First-principles data

According to GFN1-xTB (tight binding), trigonal InAlPAs (P3m1) (+2.4% biaxial strain in the (0001) plane) has a V/N of 25 Å³/atom. At the r2SCAN+rVV10 level, BaMgBiAs (I4/mmm) shows a V/N of 30 Å³/atom.